compound	symmetry	theory	result
GeIn	F-43m	r2SCAN meta-GGA	unit cell volume 232.6 Å³; number of atoms in the cell 8; volume per atom 29.07 Å³
Ti5Ag3Ga2	P3m1	DFT (PBEsol)	unit cell volume (10 atoms) 163.8 Å³
CdSeTe<sub>4</sub>Zn<sub>4</sub>	Cm	r2SCAN meta-GGA	unit cell volume 572.6 Å³; number of formula units Z 2
As<sub>2</sub>LaLi<sub>3</sub>	P-3m1	r²SCANh	unit cell volume 115.6 Å³; number of atoms in the cell 6
Al<sub>3</sub>Fe<sub>2</sub>Ir	P4/mmm	MACE-MPA-0 (machine-learned potential)	unit cell volume 74.37 Å³; number of formula units Z 1; volume per atom 12.40 Å³
Ta4Nb3V	P4/mmm	vdW-DF3-opt2	unit cell volume 137.8 Å³; number of atoms in the cell 8
CaAgBi	P63/mmc	r2SCAN meta-GGA	unit cell volume (6 atoms) 164.0 Å³
SnTaZr	I4/mmm	r2SCAN meta-GGA	unit cell volume (12 atoms) 253.9 Å³
titanium dioxide	P3<sub>2</sub>21	rigid-ion Morse (force field)	unit cell volume 172.7 Å³; number of formula units Z 3
AlGaInN<sub>3</sub>	P3m1	PET-OMat-S (machine-learned potential)	unit cell volume 76.54 Å³; number of formula units Z 1
Au<sub>4</sub>CaPd<sub>6</sub>Y	Immm	r²SCAN+SOC	unit cell volume (24 atoms) 449.9 Å³
KNaS	F-43m	PET-OMAD-S (machine-learned potential)	unit cell volume 339.3 Å³; number of formula units Z 4